Calculated properties

formula & space group & functional & result \\
\hline
NaYIn2I6 & R3 & SevenNet-0 (machine-learned potential) & unit cell volume (hexagonal axes, 30 atoms) 1338 Å³ \\
MgAu2SiS4 & I-42m & PET-OMat-S (machine-learned potential) & cell volume 347.5 Å³; number of formula units Z 2 \\
B2 CoTi & Pm-3m & DFT (PBE) & unit-cell volume (2 atoms) 26.49 Å³ \\
TlYS2 & R-3m & RPBE & volume of the conventional unit cell (hexagonal axes) 332.3 Å³; number of formula units Z 3 \\
CSi9 & I-4m2 & DFT (PBE) & unit cell volume (Z = 2) 363.4 Å³ \\
In4As3Sb & P-4m2 & rSCAN & volume of the unit cell 239.8 Å³; number of formula units Z 1; volume per atom 29.97 Å³ \\
LuSF & P4/nmm & HSE06 hybrid DFT & conventional cell volume (6 atoms) 92.72 Å³ \\
AgAs2 & P2_1/c & DFT (PBEsol) & cell volume 265.6 Å³; number of formula units Z 4 \\
Pb4AlRuTa2O12 & I4/mmm & MACE-MPA-0 (machine-learned potential) & unit cell volume 520.8 Å³; number of formula units Z 2; volume per atom 13.02 Å³ \\
YPt5 & P6/mmm & DFT-LDA & unit cell volume 104.8 Å³; number of atoms in the cell 6 \\
CuAgHgSiSe2Te2 & C2 & r2SCAN meta-GGA & cell volume V (Z = 2) 431.2 Å³ \\
DyHf4Ru5 & R-3m & r2SCAN meta-GGA & volume of the unit cell (hexagonal axes, 30 atoms) 519.0 Å³ \\
CoNi3Ge2Si2 & Pm & DFT (PBE) & unit cell volume (Z = 1) 102.7 Å³ \\
TlBa2NbO6 & R-3 & HSE06 hybrid DFT & unit cell volume (hexagonal axes, 30 atoms) 443.4 Å³ \\
RbKAuP & P2_1/m & r2SCAN meta-GGA & unit cell volume (8 atoms) 237.4 Å³; volume per atom 29.67 Å³ \\
RbBaHgSb & F-43m & DFT-LDA & cell volume V 544.6 Å³; number of formula units Z 4; volume per atom 34.04 Å³ \\
CuAg3Br4 & P-43m & vdW-DF-cx & cell volume (8 atoms) 224.5 Å³ \\
orthorhombic SiAs2 & Pbam & r²SCAN+D4 & unit cell volume (24 atoms) 562.6 Å³ \\
NbP (niobium monophosphide) & Fm-3m & r2SCAN meta-GGA & volume of the unit cell 130.0 Å³; number of formula units Z 4 \\
Ca16Ge16PN31 & C2 & r²SCANh & unit-cell volume 1713 Å³; number of atoms in the cell 128 \\
InAl2SnS6 & C2/c & r2SCAN meta-GGA & unit-cell volume (40 atoms) 884.8 Å³ \\
rutile-type zirconium oxide & P4_2/mnm & BLYP & unit cell volume (Z = 2) 80.86 Å³ \\
InSb (indium(III) antimonide) & - & PET-OMAD-S (machine-learned potential) & cell volume V (Z = 4) 276.8 Å³; volume per atom 34.60 Å³ \\
PdBi & R-3m & DFT (PBE) & unit-cell volume (hexagonal axes, 12 atoms) 296.2 Å³ \\